Compound  Space group  Theory  Result
BaSr2Li4  Immm  r²SCAN  cell volume V (Z = 2) 554.4 Å³; volume per atom 39.60 Å³
SrNb4O6  P4/mmm  r²SCAN  cell volume V (Z = 1) 140.9 Å³; volume per atom 12.81 Å³
Sc2Nb3Ge4  P2_1/c  r²SCAN  cell volume V (Z = 2) 317.5 Å³
FeAl2Cd4  C2/m  PBEsol  cell volume V 505.6 Å³; number of formula units Z 4
beta-cobalt aluminide  -  PBE  cell volume V (2 atoms) 23.30 Å³
manganese hexafluorotitanate (MnTiF6)  R-3  r²SCAN  cell volume V (hexagonal axes, 24 atoms) 331.1 Å³; volume per atom 13.80 Å³
NbTiSi4  Amm2  TM  cell volume V 170.6 Å³; number of atoms in the cell 12
ScHfC  Pmmn  r²SCAN  cell volume V 101.4 Å³; number of formula units Z 2; volume per atom 16.90 Å³
NiAs-type VS  P63/mmc  HSE06  cell volume V (4 atoms) 51.48 Å³; volume per atom 12.87 Å³
SrNi2Sb2  P-4m2  LDA  cell volume V (5 atoms) 100.3 Å³
Si3Ge5  P-43m  PBE  cell volume V 178.8 Å³; number of formula units Z 1
Ba2PdBi3  Pmm2  r2SCAN+rVV10  cell volume V (6 atoms) 210.7 Å³